Simulation summary

DFT (r2SCAN) run on AgAlGeO4 in I-4, (110) surface, ending in O over Ge, from the bulk band edges finished: surface IP = 7.50 eV
r²SCAN+rVV10 run on silver copper indium telluride (Ag3CuIn4Te8) in #81, (001) slab, terminated by a half-occupied layer of Te over AgIn, 2 Te and CuIn, from the bulk band edges finished: surface IP = 4.59 eV
r²SCAN+rVV10 run on strontium cadmium arsenide (Sr2CdAs2) in #36, (100) slab, terminated by Sr2CdAs2 over Sr2CdAs2, from the bulk band edges finished: surface IP = 3.99 eV
hybrid DFT (HSE06) run on SrAg2SiSe2S2(10-1) in #5, terminated by Se over S, from the bulk band edges finished: surface IP = 5.21 eV
DFT (r2SCAN) run on NaBa4Sb3O12(310) in #229, terminated by 2 O (out of 3 O) over Ba2Sb2O2, from the bulk band edges finished: surface IP = 5.44 eV
r²SCAN+rVV10 run on lanthanum zinc chloride (La2Zn3Cl12) in #15, (010) slab finished: surface IP = 7.53 eV
TASK run on hafnium tin sulfide (HfSnS4), phosphorus dopant on a sulfur site (P_S) (next to 1 Hf and 2 Sn) in a sheet, 6.25% P (remark: doubtful) finished: IP = 6.84 eV
r²SCAN+rVV10 run on B4 MgSe(10-10) finished: surface IP = 6.43 eV
hybrid DFT (HSE06) run on luzonite Ga3AlAs4(110) in #215, terminated by GaAlAs2 over Ga2As2, from the bulk band edges finished: surface IP = 5.41 eV
DFT (r2SCAN) run on MgSi2B12 in Pnma, (101) surface, ending in B over SiB3, Mg, 2 B, 2 B, B, SiB3, Mg, 3 B, Si, B, 2 B, 2 B, 3 B and Si, from the bulk band edges finished: surface IP = 5.05 eV
DFT (LDA) run on WSeTe, sheet (remark: doubtful) finished: IP = 4.88 eV
hybrid DFT (HSE06) run on aluminum sulfide (Al7S10) in #155, (11-20) slab, terminated by S over 2 S, from the bulk band edges finished: surface IP = 6.67 eV